PET-OMat-S (machine-learned potential) predicts that MoGeSi (P4/mmm, No. 123) has a unit cell volume (6 atoms) of 86.59 Å³.
vdW-DF-cx gives Cs2TeI6 (Fm-3m) a cell volume of 1570 Å³ and a number of atoms in the cell of 36.
r²SCAN+U predicts that GeMo7Si16O48 (P2, No. 3) has a unit-cell volume (72 atoms) of 852.5 Å³.
LDA predicts that L12 MnPt3 (Pm-3m) has a volume of the conventional unit cell (Z = 1) of 56.53 Å³.
r2SCAN gives CaBeB2O5 (P21/c) a unit cell volume (Z = 4) of 326.9 Å³.
PBEsol predicts that PbCaZnS3 (Cmcm, No. 63) has a unit-cell volume of 537.5 Å³ and a number of formula units Z of 4.
r2SCAN gives Al4Ge3 (P-4m2, No. 115) a unit cell volume (Z = 11) of 1475 Å³.
r2SCAN gives YAuGe (P63mc) a cell volume V (6 atoms) of 125.6 Å³.
HSE06 gives MgNi2Al (P4/mmm, No. 123) a unit cell volume of 51.10 Å³ and a number of atoms in the cell of 4.
PBE predicts that Sr2NCl (R-3m, No. 166) has a conventional cell volume (hexagonal axes) of 281.8 Å³ and a number of atoms in the cell of 12.
GFN1-xTB (tight binding) gives Sn3Si (P-4m2) a unit cell volume of 122.5 Å³, a number of formula units Z of 1 and a volume per atom of 30.64 Å³.
PBEsol predicts that Ti3WCN2 (Imm2, No. 44) has a cell volume V (Z = 2) of 150.3 Å³ and a volume per atom of 10.73 Å³.
HSEsol gives Os2N (P63/mmc, No. 194) a unit-cell volume of 65.50 Å³, a number of atoms in the cell of 6 and a volume per atom of 10.92 Å³.
r2SCAN predicts that half-Heusler YPtSb has a unit-cell volume of 285.5 Å³ and a number of formula units Z of 4.
HSE06 gives LaBiO3 (C2/m, No. 12) a unit cell volume of 366.1 Å³ and a number of atoms in the cell of 20.
r2SCAN gives Ru2CuBe3 (P-3m1, No. 164) a cell volume of 61.26 Å³ and a number of atoms in the cell of 6.
PBEsol gives NbRuMo4 (Cmm2, No. 35) a volume of the conventional unit cell (Z = 2) of 184.4 Å³.
PBEsol predicts that Ti2AlN (P63/mmc, No. 194) has a unit-cell volume of 102.9 Å³ and a number of formula units Z of 2.
PBEsol gives DyMg2Ir3 (P-3m1, No. 164) a unit cell volume (6 atoms) of 97.38 Å³ and a volume per atom of 16.23 Å³.
PBE+U gives cubic SrFeO3 (Pm-3m, No. 221) a unit cell volume (5 atoms) of 58.80 Å³.
r2SCAN predicts that Al4SnSiSe2 (I-4, No. 82) has a unit cell volume of 402.0 Å³ and a number of atoms in the cell of 16.
PBEsol gives In2AlPAs2 (I-4m2, No. 119) a unit cell volume of 304.6 Å³ and a number of atoms in the cell of 12.
r2SCAN gives GdZn2Al2 (I4/mmm, No. 139) a volume of the conventional unit cell (Z = 2) of 183.6 Å³.
r2SCAN predicts that Al6O3(PO4)4 (C2, No. 5) has a unit cell volume (Z = 2) of 744.7 Å³.
r2SCAN gives Zn2HgO3 (C2/m, No. 12) a unit cell volume (Z = 2) of 144.3 Å³.
HISS predicts that NaBiTi2O6 (C2/m, No. 12) has a unit cell volume of 303.1 Å³ and a number of atoms in the cell of 20.
HSEsol predicts that K4Ac7Cl25 (Pm, No. 6) has a volume of the conventional unit cell (36 atoms) of 1032 Å³ and a volume per atom of 28.68 Å³.
BLYP gives MgCdZnTe3 (P63mc) a conventional cell volume (12 atoms) of 417.5 Å³.
PBE+U predicts that NaZnVO4 (Cmcm) has a volume of the unit cell of 353.9 Å³ and a number of atoms in the cell of 28.
r2SCAN predicts that NiPd3Zn (I4mm, No. 107) has a unit-cell volume (10 atoms) of 137.4 Å³.
r2SCAN predicts that CsBiSeTe (R3m, No. 160) has a unit cell volume (hexagonal axes, 12 atoms) of 453.7 Å³.
r²SCAN+D4 predicts that GdPd3 (Pm-3m, No. 221) has a volume of the conventional unit cell (4 atoms) of 69.04 Å³.